Computed values

When CsInGeTe4 [P2] is calculated with r2SCAN+rVV10, the net magnetic moment is 0.00 μB/atom.
We ran PBE on a neutral vacant oxygen site (VO) in wurtzite ZnO (36-atom cell) and found that its mean outward shift of the defect site's first shell of neighbours is -0.185 Å and its largest shift of a host atom is 0.223 Å.
We ran HSE06 on the lutetium silver selenide Lu5AgSe8 [P-1] and found that its calculated least direct gap is 1.70 eV.
We ran r2SCAN on the manganese platinum rhenium oxide MnPtReO7 [C2/m] and found that its formation energy is -1.41 eV/atom.